Simulation summary

## AlGa2P3 [Imm2, orthorhombic]
r²SCAN results
cell volume V (12 atoms): 244.4 Å³

## Sr6AsP2At3 [C2/m, monoclinic]
LAK results
cell volume V (Z = 2): 896.8 Å³
volume per atom: 37.37 Å³

## PbZn2SiAs4 [Fmm2, orthorhombic]
PET-OMat-S (machine-learned potential) results
cell volume V (32 atoms): 792.5 Å³

## Ta7Se2S [P4/nmm, tetragonal]
r2SCAN+rVV10 results
cell volume V: 363.4 Å³
number of atoms in the cell: 20

## GeHf3Sn2N8 [Pm, monoclinic]
PET-OMat-S+D3(BJ) (machine-learned potential) results
cell volume V: 215.7 Å³
number of formula units Z: 1

## AlCuTi2 [P21/m, monoclinic]
PBEsol results
cell volume V (8 atoms): 119.1 Å³

## alpha-germanium telluride
rSCAN results
cell volume V (hexagonal axes, 6 atoms): 169.0 Å³

## SnAu2Mg [Pm, monoclinic]
r²SCAN results
cell volume V (4 atoms): 80.76 Å³

## NBBF [C2, monoclinic]
HSE06 results
cell volume V: 203.9 Å³
number of formula units Z: 2
volume per atom: 11.33 Å³

## MgWB4 [P6/mmm]
r²SCAN results
cell volume V (Z = 1): 54.24 Å³
volume per atom: 9.040 Å³

## BeSe [P63/mmc]
LDA results
cell volume V (4 atoms): 56.76 Å³

## NiRb2Br5 [I4mm, tetragonal]
SevenNet-l3i5 (machine-learned potential) results
cell volume V: 570.1 Å³
number of atoms in the cell: 16
volume per atom: 35.63 Å³

## NbBGe2 [P3m1, trigonal]
LDA results
cell volume V: 64.85 Å³
number of atoms in the cell: 4

## W3HfC4 [R3m, rhombohedral]
r²SCAN results
cell volume V (hexagonal axes): 257.8 Å³
number of atoms in the cell: 24

## fluorite-type CuAl2 [Fm-3m, cubic]
EAM (force field) results
cell volume V (12 atoms): 204.2 Å³

## ZrTiPd6 [P63/mmc]
r²SCAN results
cell volume V: 246.2 Å³
number of formula units Z: 2